We ran r²SCAN on Al₂CTi₆ (Fm3̄m, #225) and found that its interband ε2 (0.5 eV) is 91, its interband ε2 (0.75 eV) is 43, its interband ε2 (1 eV) is 20, its interband ε2 (1.25 eV) is 20, its interband ε2 (1.5 eV) is 25 and its interband ε2 (2 eV) is 18.
We ran r²SCAN on ordered Mg₀.₅Zn₀.₅Ga (Cmcm, #63) and found that its interband ε2 (3 eV) is 16 and its interband ε2 (5 eV) is 2.5.
We ran r²SCAN on Hg₄In₃Li₄ (P2/m, #10) and found that its interband ε2 (3 eV) is 7.4 and its interband ε2 (5 eV) is 1.9.
When Co₃Fe₂Ge (P3̄m1, #164) is calculated with r²SCAN, the interband ε2 (3 eV) is 17 and the interband ε2 (5 eV) is 6.3.
When GeNi₂Ti (Fm3̄m, #225) is calculated with r²SCAN, the interband ε2 (3 eV) is 21 and the interband ε2 (5 eV) is 8.1.
When Sr3Pd3Zn2 (Cmcm) is calculated with r²SCAN, the interband ε2 (0.5 eV) is 68, the interband ε2 (0.75 eV) is 50, the interband ε2 (1 eV) is 28, the interband ε2 (1.25 eV) is 21, the interband ε2 (1.5 eV) is 20 and the interband ε2 (2 eV) is 13.
We ran r²SCAN on RhSbSe (Pmn2₁, #31) and found that its interband ε2 (0.5 eV) is 0.02, its interband ε2 (0.75 eV) is 0.40, its interband ε2 (1 eV) is 1.4, its interband ε2 (1.25 eV) is 3.5, its interband ε2 (1.5 eV) is 10 and its interband ε2 (2 eV) is 19.
When Ag3Zn2Ga4 (P3m1) is calculated with r²SCAN, the interband ε2 (3 eV) is 7.8 and the interband ε2 (5 eV) is 2.1.
We ran r²SCAN on CaMg₂Zn₃ (P6₃/mmc, #194) and found that its interband ε2 (0.5 eV) is 98, its interband ε2 (0.75 eV) is 81, its interband ε2 (1 eV) is 53, its interband ε2 (1.25 eV) is 39, its interband ε2 (1.5 eV) is 32 and its interband ε2 (2 eV) is 19.
We ran r²SCAN on O₂RhSr (Cmcm, #63) and found that its interband ε2 (3 eV) is 1.8 and its interband ε2 (5 eV) is 3.3.
When Cu₇Sc₂ (R3̄m, #166) is calculated with r²SCAN, the interband ε2 (3 eV) is 12 and the interband ε2 (5 eV) is 5.9.
When CuPd₄Sb₂Sr (R3̄m, #166) is calculated with r²SCAN, the interband ε2 (0.5 eV) is 49, the interband ε2 (0.75 eV) is 34, the interband ε2 (1 eV) is 18, the interband ε2 (1.25 eV) is 14, the interband ε2 (1.5 eV) is 12 and the interband ε2 (2 eV) is 16.